{"formula": "V2Pd4Au", "sg": "C2/m", "xc": "r2SCAN", "shear modulus [GPa]": 71, "Young's modulus [GPa]": 187}
{"formula": "Mg2Pd3Sb2", "sg": "R3m", "xc": "r2SCAN", "shear modulus [GPa]": 30.2, "Young's modulus [GPa]": 82.3, "Poisson ratio": 0.36, "density [g/cm³]": 7.74, "hydrostatic bulk modulus [GPa]": 98.3, "universal anisotropy index": 1.4}
{"formula": "B2AsP", "sg": "I-42d", "xc": "r2SCAN", "shear modulus [GPa]": 155, "Young's modulus [GPa]": 349}
{"formula": "Zr4TaFe5", "sg": "P4/mmm", "xc": "r2SCAN", "shear modulus [GPa]": 60.5, "Young's modulus [GPa]": 160, "Poisson ratio": 0.32, "density [g/cm³]": 8.70, "hydrostatic bulk modulus [GPa]": 148, "universal anisotropy index": 0.84}
{"formula": "Mg4CuAu3", "sg": "R-3m", "xc": "r2SCAN", "shear modulus [GPa]": 32.0, "Young's modulus [GPa]": 85.5, "Poisson ratio": 0.34, "density [g/cm³]": 9.20, "hydrostatic bulk modulus [GPa]": 88.0, "universal anisotropy index": 3.8}
{"formula": "LiCo5Al6", "sg": "Cmmm", "xc": "r2SCAN", "shear modulus [GPa]": 109, "Young's modulus [GPa]": 264}
{"formula": "Hf(SeO3)2", "sg": "R3", "xc": "r2SCAN+rVV10", "shear modulus [GPa]": 20.9, "Young's modulus [GPa]": 50.7, "Poisson ratio": 0.21, "density [g/cm³]": 5.25, "hydrostatic bulk modulus [GPa]": 25.2, "universal anisotropy index": 1.5}
{"formula": "Ba4Bi2O", "sg": "I4mm", "xc": "r2SCAN+rVV10", "shear modulus [GPa]": 20, "Young's modulus [GPa]": 50}
{"formula": "SrGeOS", "sg": "Pbcm", "xc": "r2SCAN", "shear modulus [GPa]": 24.9, "Young's modulus [GPa]": 63.3, "Poisson ratio": 0.27, "density [g/cm³]": 3.97, "hydrostatic bulk modulus [GPa]": 44.7, "universal anisotropy index": 1.9}
{"formula": "ZrTi2CuN", "sg": "P4/mmm", "xc": "r2SCAN", "shear modulus [GPa]": 86.1, "Young's modulus [GPa]": 221, "Poisson ratio": 0.28, "density [g/cm³]": 5.99, "hydrostatic bulk modulus [GPa]": 168, "universal anisotropy index": 0.51}
{"formula": "LaRh", "sg": "P63/mmc", "xc": "r2SCAN", "shear modulus [GPa]": 25.8, "Young's modulus [GPa]": 70.2, "Poisson ratio": 0.36, "density [g/cm³]": 8.11, "hydrostatic bulk modulus [GPa]": 84.8, "universal anisotropy index": 0.03}
{"formula": "SnSiTe3", "sg": "P-31m", "xc": "r2SCAN+rVV10", "shear modulus [GPa]": 12, "Young's modulus [GPa]": 32}
{"formula": "Ba3SrU2O9", "sg": "C2", "xc": "r2SCAN+U", "shear modulus [GPa]": 44.2, "Young's modulus [GPa]": 116, "Poisson ratio": 0.32, "density [g/cm³]": 7.16, "hydrostatic bulk modulus [GPa]": 104, "universal anisotropy index": 0.10}
{"formula": "CeIrSi3", "sg": "I4mm", "xc": "r2SCAN", "shear modulus [GPa]": 71.1, "Young's modulus [GPa]": 180, "Poisson ratio": 0.27, "density [g/cm³]": 7.84, "hydrostatic bulk modulus [GPa]": 129, "universal anisotropy index": 0.02}
{"formula": "TaB", "sg": "Pnma", "xc": "r2SCAN", "shear modulus [GPa]": 227, "Young's modulus [GPa]": 544}
{"formula": "Sc2HfCo2", "sg": "C2/c", "xc": "r2SCAN", "shear modulus [GPa]": 31.0, "Young's modulus [GPa]": 84.6, "Poisson ratio": 0.36, "density [g/cm³]": 7.33, "hydrostatic bulk modulus [GPa]": 102, "universal anisotropy index": 0.76}